DFT results

PET-OMAD-S (machine-learned potential) run on SrPtSb2 (Cmmm) finished: conventional cell volume (Z = 2) = 214.4 Å³
LDA run on Ba4SnS5 (I4/m) finished: conventional cell volume = 588.1 Å³, number of atoms in the cell = 20
r2SCAN+rVV10 run on TlPbBiCl6 (P-31c) finished: conventional cell volume = 598.9 Å³, number of atoms in the cell = 18
r2SCAN+rVV10 run on In2WO7 (C2/c) finished: conventional cell volume (80 atoms) = 1020 Å³
PET-OMAD-S (machine-learned potential) run on CsZnInCl6 (P312) finished: conventional cell volume = 278.3 Å³, number of atoms in the cell = 9
HISS run on Ba2PdNiSb2 (P-6m2) finished: conventional cell volume (Z = 1) = 175.1 Å³, volume per atom = 29.19 Å³
SevenNet-l3i5 (machine-learned potential) run on SmTeF (P4/nmm) finished: conventional cell volume (Z = 2) = 132.7 Å³
r2SCAN run on Sc2NiGe6 (Cmce) finished: conventional cell volume = 1254 Å³, number of formula units Z = 8, volume per atom = 17.42 Å³
MACE-MPA-0 (machine-learned potential) run on In2GaSb3 (P3m1) finished: conventional cell volume (6 atoms) = 204.1 Å³, volume per atom = 34.01 Å³
HSE06 run on Mn3Sn (Pm-3m) (remark: not the ground state) finished: conventional cell volume (4 atoms) = 76.17 Å³
r2SCAN run on SrY3Ru (P6_3/mmc) finished: conventional cell volume (10 atoms) = 328.0 Å³
r2SCAN run on InMoO (P-3) finished: conventional cell volume = 1230 Å³, number of formula units Z = 24
r2SCAN+rVV10 run on Rb2AgCrCl6 (P-3m1) finished: conventional cell volume (10 atoms) = 265.9 Å³
r2SCAN run on Ca2As2O7 (Imma) finished: conventional cell volume (44 atoms) = 478.3 Å³
r2SCAN run on cubic perovskite barium titanate finished: conventional cell volume = 63.71 Å³, number of formula units Z = 1
r2SCAN run on Y2Mo2O7 (Fd-3m) finished: conventional cell volume = 1082 Å³, number of atoms in the cell = 88
r2SCAN run on ThCoRuB2 (C2/c) finished: conventional cell volume = 273.8 Å³, number of atoms in the cell = 20, volume per atom = 13.69 Å³
PBE run on CsCl-type cesium auride finished: conventional cell volume (Z = 1) = 83.68 Å³, volume per atom = 41.84 Å³
RPBE run on CsCl-type ruthenium monosilicide finished: conventional cell volume (Z = 1) = 25.73 Å³
r2SCAN run on ZrNb2WN4 (P3m1) finished: conventional cell volume (8 atoms) = 86.53 Å³
r2SCAN+D4 run on NbI4 (niobium tetraiodide) (Cmc2_1) finished: conventional cell volume = 1504 Å³, number of formula units Z = 8
PBEsol run on KYO2 (P6_3/mmc) finished: conventional cell volume (Z = 2) = 125.4 Å³
PBE run on GeSiC2 (P3m1) finished: conventional cell volume = 45.56 Å³, number of formula units Z = 1
PET-OMAD-S (machine-learned potential) run on Cs2NaIrCl6 (Fm-3m) finished: conventional cell volume (40 atoms) = 1061 Å³